| crystal | space group | system | functional | result |
|---|---|---|---|---|
| Sr2BiCl | R-3m | - | AM05 | lowest optical phonon at the zone centre (negative if imaginary) 67.59 cm⁻¹ |
| Mg3SnTe4 | I-42m | - | GGA-PBEsol | lowest optical phonon at the zone centre (negative if imaginary) 32.50 cm⁻¹ |
| KNaTl2Br4 | P2/m | - | MACE-MPA-0 (machine-learned potential) | lowest optical phonon at the zone centre (negative if imaginary) 25.75 cm⁻¹ |
| Mg2Cd3SSe4 | R3m | +0.75% (0001) biaxial strain | GGA-PBEsol | lowest optical phonon at the zone centre (negative if imaginary) 25.23 cm⁻¹ |
| NiPtAg2O4 | P2/m | - | r²SCAN | lowest optical phonon at the zone centre (negative if imaginary) 12.93 cm⁻¹ |
| Ca2CuO3 | Immm | +1% (100) biaxial strain | GGA-PBEsol | lowest optical phonon at the zone centre (negative if imaginary) 159.3 cm⁻¹ |
| LiSrAs | P-6m2 | - | DFT-LDA | lowest optical phonon at the zone centre (negative if imaginary) 99.12 cm⁻¹ |
| KRhS2 | P-3m1 | - | GGA-PBEsol | lowest optical phonon at the zone centre (negative if imaginary) 102.7 cm⁻¹ |
| LaTi2MgC | P4/mmm | - | HSE | lowest optical phonon at the zone centre (negative if imaginary) -66.23 cm⁻¹ |
| Bi12SnO20 | I23 | uniaxially strained by -2.4% along [111] | r²SCAN | lowest optical phonon at the zone centre (negative if imaginary) 45.65 cm⁻¹ |
| anatase TiO2 | - | - | BEEF-vdW | lowest optical phonon at the zone centre (negative if imaginary) 103.4 cm⁻¹ |
| Ta2NbV3Mn6 | Cmmm | - | GGA-PBEsol | lowest optical phonon at the zone centre (negative if imaginary) 113.6 cm⁻¹ |
| AcAlF6 | R-3m | at 8 GPa | r²SCAN | lowest optical phonon at the zone centre (negative if imaginary) -86.09 cm⁻¹; mean electronic relative permittivity 2.434; long-wavelength refractive index (mean over directions) 1.560; birefringence (extraordinary less ordinary index) 0.015 |
| CsAg2F3 | Immm | - | SevenNet-0+D3(BJ) (machine-learned potential) | lowest optical phonon at the zone centre (negative if imaginary) 25.57 cm⁻¹ |
| Pd6CuAl2 | Fmmm | - | MACE-MPA-0 (machine-learned potential) | lowest optical phonon at the zone centre (negative if imaginary) 87.51 cm⁻¹ |
| HfTi2InB | P4/mmm | - | PET-OMat-S (machine-learned potential) | lowest optical phonon at the zone centre (negative if imaginary) 106.1 cm⁻¹ |